As2BiLa6P3 (C2/m) / DFT (PBEsol) / unit cell volume 686.2 Å³ / number of atoms in the cell 24
CaNiRuSi2 (I-4m2) / MACE-MPA-0 (machine-learned potential) / unit cell volume 162.8 Å³ / number of atoms in the cell 10
pyrochlore Sc2Si2O7 (Fd-3m) / hybrid DFT (HSE06) / unit cell volume 796.4 Å³ / number of atoms in the cell 88
PaBC (I41/amd) / DFT (r2SCAN) / unit cell volume 307.4 Å³ / number of atoms in the cell 24
RbInH2 (Cmcm) / DFT (r2SCAN) / unit cell volume 380.5 Å³ / number of atoms in the cell 16 / volume per atom 23.78 Å³
AgTaCu2 (P-6m2) / PET-OMAD-S (machine-learned potential) / unit cell volume (4 atoms) 58.47 Å³
Ca3CdZn2N2As2 (Pm) / PET-MAD-S 1.6 (machine-learned potential) / unit cell volume 186.7 Å³ / number of atoms in the cell 10
chromium diarsenide (P6_3/mmc) / DFT (PBEsol) / unit cell volume (Z = 2) 100.4 Å³ / volume per atom 16.74 Å³
molybdenum mononitride (P6_3/mmc) / SevenNet-l3i5 (machine-learned potential) / unit cell volume 81.72 Å³ / number of atoms in the cell 8
anhydrous beryllium sulfate (F-43m) / DFT (r2SCAN) / unit cell volume (24 atoms) 354.0 Å³ / volume per atom 14.75 Å³
Li3NpPu2Te6 (C2/m) / r2SCAN+rVV10 / unit cell volume 714.0 Å³ / number of formula units Z 2 / volume per atom 29.75 Å³
PbSi3Ge4 (Pmm2) / DFT (PBEsol) / unit cell volume (8 atoms) 186.5 Å³